Crystal	Space group	System	Functional	Remark	Result
Ca2HfO4	Pmc21	compare: mixture	DFT-LDA	-	LDA equilibrium volume 13.18 A^3/atom; E_f (LDA) -3.554 eV per atom
ordered Sc0.125Ga0.875N	Cm	H interstitial (H_i)	r2SCAN with HSE06 band edges	-	(+/-) defect level above the top of the valence band 2.96 eV; (+/-) defect level below the bottom of the conduction band 0.42 eV
amorphous 41.8In2O3-44SnO2-14.2ZnO (mol%)	-	-	r2SCAN+rVV10	a learned potential made the glass; this method failed its lab check; its conductivities tend to be low	Allen-Feldman thermal conductivity at 100 K 0.455 W/(m·K); Allen-Feldman thermal conductivity at 150 K 0.595 W/(m·K); Allen-Feldman thermal conductivity at 200 K 0.692 W/(m·K); Allen-Feldman thermal conductivity at 250 K 0.758 W/(m·K); Allen-Feldman thermal conductivity at 400 K 0.859 W/(m·K); Allen-Feldman thermal conductivity at 500 K 0.889 W/(m·K)
KPuSnF6	P3	-	r2SCAN meta-GGA	-	ΔE_hull 62 meV per atom; cohesive energy 4.71 eV per atom; ρ_calc 6.18 g/cm³; energy of formation including the spin-orbit interaction -3.271 eV per atom
Ba2Pd5Ga4	Fmmm	-	r2SCAN meta-GGA	-	hyperbolic bandwidth 0.00 eV; average interband ε₂ between 800 and 2500 nm 46
ZrIn2Al	P4/mmm	-	r2SCAN meta-GGA	-	Zr 4d partial density of states at the Fermi level per eV per Zr atom 0.85; In 5s partial density of states at the Fermi level per eV per In atom 0.067; In 5p partial density of states at the Fermi level per eV per In atom 0.25; Al 3p partial density of states at the Fermi level per eV per Al atom 0.13
CaYAuTe3	Pnma	-	r2SCAN+rVV10	-	ΔE_hull 28 meV per atom; cohesive energy 4.31 eV per atom; ρ_calc 6.74 g/cm³; energy of formation including the spin-orbit interaction -1.320 eV per atom
Ca3SeO6	R-3	-	r2SCAN+rVV10	-	hole effective mass (harmonic mean over directions) 2.292 m₀
Ba3Cu2Ag4 (0 0 1) surface	C2/m	top layer Ag, then Ba	r2SCAN meta-GGA	-	work function 2.71 eV
Na4SnP2	R-3m	-	HSE06 hybrid DFT	-	calculated Eg 0.00 eV
ZrTi2PdO	I4/mcm	-	SCAN+rVV10	-	DOS near EF (about ±0.4 eV) 0.756 states/eV per atom
LiMn(CO3)(SO4)	P21	-	r2SCAN+U	-	calculated smallest direct band-gap energy Eg,dir 1.93 eV